First-principles data

Q: What does DFT-PBE give for bcc tungsten?
A: The conventional cell volume (2 atoms) is 32.33 Å³.